Computed values

We ran r²SCAN on Y₃MgIn₂ (Cmmm, no. 65) and found that its formation energy is -0.49 eV/atom.
We ran r²SCAN+rVV10 on Ca4AsP7 (Cm) (remark: doubtful: it includes the strain energy of another functional's geometry) and found that its formation energy is -0.85 eV/atom.
When Ba₃Pd₂Zn₄ (C2/m, no. 12) is calculated with r²SCAN, the formation energy is -0.40 eV/atom.
When SrGa₃ (P6₃/mmc, no. 194) is calculated with r²SCAN, the formation energy is -0.40 eV/atom.
When Ca₂LaCuSe₄ (Cmmm, no. 65) is calculated with HSE06, the formation energy is -1.76 eV/atom.
We ran r²SCAN+U on Ni4O(PO4)2 (P-1) and found that its formation energy is -1.85 eV/atom.
When CsRbPbF₆ (P312, no. 149) is calculated with r²SCAN, the formation energy is -2.59 eV/atom.
When Y₂Ru₃Cu (R3̄m, no. 166) is calculated with revTPSS (remark: doubtful: it includes the strain energy of another functional's geometry), the formation energy is -0.23 eV/atom.
When Ti₅WCo₄ (P4/mmm, no. 123) is calculated with r²SCAN, the formation energy is -0.22 eV/atom.
When KRuAlH₆ (P312, no. 149) is calculated with HSE06, the formation energy is -0.34 eV/atom.
When NiNb₃S₆ (P6₃22, no. 182) is calculated with r²SCAN, the formation energy is -1.19 eV/atom.
We ran r²SCAN on Ce₂NiPtSn₂ (Pmc2₁, no. 26) and found that its formation energy is -0.87 eV/atom.
When Ga₃N₂P (Cmc2₁, no. 36) is calculated with SCAN+rVV10 (remark: doubtful: it includes the strain energy of another functional's geometry), the formation energy is -0.46 eV/atom.
We ran PET-MAD-S 1.6+D3(BJ) (machine-learned potential) on FrKBr₂ (R3̄m, no. 166) and found that its formation energy is -2.07 eV/atom.
We ran HSE06 on PdAu₆Sn (I4/mmm, no. 139) and found that its formation energy is -0.14 eV/atom.
When K₂RuSnH₆ (Fm3̄m, no. 225) is calculated with r²SCAN, the formation energy is -0.06 eV/atom.